With DFT (LDA), we obtain for Y2Mo3Si4 (P21/c) a modulus of rigidity of 110 GPa and a modulus of elasticity of 272 GPa.
With DFT-r2SCAN, we obtain for hexagonal InTaHf2C2 (P6_3/mmc, #194) a modulus of rigidity of 121 GPa and a modulus of elasticity of 295 GPa.
With DFT-r2SCAN, we obtain for orthorhombic SnIn2Ir2RhY3 (Amm2, #38) a modulus of rigidity of 33.7 GPa, a modulus of elasticity of 92.4 GPa, a Poisson coefficient of 0.37, a volumetric mass density of 9.64 g/cm^3, a bulk modulus of 117 GPa and an A^U of 0.92.
Calculations on orthorhombic PdMgYb (Pnma, #62) with DFT-r2SCAN yield a modulus of rigidity of 26.4 GPa, a modulus of elasticity of 69.5 GPa, a Poisson coefficient of 0.32, a volumetric mass density of 7.82 g/cm^3, a bulk modulus of 63.9 GPa and an A^U of 0.46.
Calculations on MgPd2Si (Cmcm) with DFT-r2SCAN yield a modulus of rigidity of 50.4 GPa, a modulus of elasticity of 133 GPa, a Poisson coefficient of 0.32, a volumetric mass density of 7.21 g/cm^3, a bulk modulus of 115 GPa and an A^U of 1.7.
With DFT-r2SCAN, we obtain for Mn2Hf3MoN3 (P4/nmm) a modulus of rigidity of 147 GPa and a modulus of elasticity of 356 GPa.
Calculations on monoclinic AgTe2S (Cm, #8) with r²SCAN+rVV10 yield a modulus of rigidity of 13.5 GPa, a modulus of elasticity of 36.1 GPa, a Poisson coefficient of 0.34, a volumetric mass density of 6.34 g/cm^3, a bulk modulus of 35.9 GPa and an A^U of 2.1.
Calculations on ScPd2Ga3 (P6/mmm) with DFT-r2SCAN yield a modulus of rigidity of 60.2 GPa, a modulus of elasticity of 156 GPa, a Poisson coefficient of 0.30, a volumetric mass density of 7.85 g/cm^3, a bulk modulus of 128 GPa and an A^U of 0.14.
With DFT-r2SCAN, we obtain for rock-salt ScP (Fm-3m) a modulus of rigidity of 70.0 GPa, a modulus of elasticity of 171 GPa, a Poisson coefficient of 0.22, a volumetric mass density of 3.35 g/cm^3, a bulk modulus of 103 GPa and an A^U of 0.30. Experimentally, it has a density of 3.28 g/cm³ (X-ray).
Calculations on CaRu2Ga2C (P4/mmm) with DFT-r2SCAN yield a modulus of rigidity of 94.4 GPa, a modulus of elasticity of 234 GPa, a Poisson coefficient of 0.24, a volumetric mass density of 7.04 g/cm^3, a bulk modulus of 144 GPa and an A^U of 0.53.
With DFT-r2SCAN, we obtain for tetragonal AlRh3Sc4 (P4/mmm, #123) a modulus of rigidity of 47.0 GPa, a modulus of elasticity of 125 GPa, a Poisson coefficient of 0.34, a volumetric mass density of 6.20 g/cm^3, a bulk modulus of 127 GPa and an A^U of 0.77.
With DFT-r2SCAN, we obtain for tetragonal ordered ScAs0.5P0.5 (I4_1/amd, #141) a modulus of rigidity of 65 GPa and a modulus of elasticity of 160 GPa.
With DFT-r2SCAN, we obtain for tetragonal Ga2ZnRuLa (P4/mmm, #123) a modulus of rigidity of 40.9 GPa, a modulus of elasticity of 108 GPa, a Poisson coefficient of 0.32, a volumetric mass density of 6.97 g/cm^3, a bulk modulus of 97.4 GPa and an A^U of 5.5.
Calculations on hexagonal Al2CoHf6 (P-62m, #189) with DFT-r2SCAN yield a modulus of rigidity of 70.0 GPa, a modulus of elasticity of 177 GPa, a Poisson coefficient of 0.26, a volumetric mass density of 11.3 g/cm^3, a bulk modulus of 124 GPa and an A^U of 0.05.
With DFT-r2SCAN, we obtain for Ba6NiPd2Au (R3) a modulus of rigidity of 9.1 GPa, a modulus of elasticity of 23.8 GPa, a Poisson coefficient of 0.30, a volumetric mass density of 5.34 g/cm^3, a bulk modulus of 20.2 GPa and an A^U of 0.24.
With DFT-r2SCAN, we obtain for D022 Ni3W a modulus of rigidity of 108 GPa, a modulus of elasticity of 286 GPa, a Poisson coefficient of 0.33, a volumetric mass density of 12.9 g/cm^3, a bulk modulus of 274 GPa and an A^U of 0.92.
With DFT-r2SCAN, we obtain for hexagonal Al3Mg2B10 (P6/mmm, #191) a modulus of rigidity of 126 GPa, a modulus of elasticity of 307 GPa, a Poisson coefficient of 0.22, a volumetric mass density of 2.99 g/cm^3, a bulk modulus of 179 GPa and an A^U of 5.6.
With r²SCAN+rVV10, we obtain for tetragonal Cu3Pd4H3 (I4mm, #107) a modulus of rigidity of 57 GPa and a modulus of elasticity of 155 GPa.
With r²SCAN+rVV10, we obtain for tetragonal In3BiTe4 (I4/mmm, #139) a modulus of rigidity of 14 GPa and a modulus of elasticity of 39 GPa.
Calculations on hexagonal TlPdY (P-62m, #189) with DFT-r2SCAN yield a modulus of rigidity of 29.0 GPa, a modulus of elasticity of 78.8 GPa, a Poisson coefficient of 0.36, a volumetric mass density of 9.99 g/cm^3, a bulk modulus of 91.0 GPa and an A^U of 0.28.
With DFT-r2SCAN, we obtain for tetragonal Bi2Pd7La (I4/mmm, #139) a modulus of rigidity of 28.1 GPa, a modulus of elasticity of 77.6 GPa, a Poisson coefficient of 0.38, a volumetric mass density of 10.8 g/cm^3, a bulk modulus of 110 GPa and an A^U of 1.6.
With DFT-r2SCAN, we obtain for rhombohedral CuRh2Sr3 (R-3c, #167) a modulus of rigidity of 22.1 GPa, a modulus of elasticity of 57.7 GPa, a Poisson coefficient of 0.30, a volumetric mass density of 5.49 g/cm^3, a bulk modulus of 47.7 GPa and an A^U of 0.44.
Calculations on orthorhombic Cr2Mo3O12 (Pbcn) with r²SCAN+U yield a modulus of rigidity of 34 GPa and a modulus of elasticity of 81 GPa.
With DFT-r2SCAN, we obtain for orthorhombic Os2PrB2 (Fddd, #70) a modulus of rigidity of 66.1 GPa, a modulus of elasticity of 179 GPa, a Poisson coefficient of 0.35, a volumetric mass density of 11.9 g/cm^3, a bulk modulus of 203 GPa and an A^U of 0.74.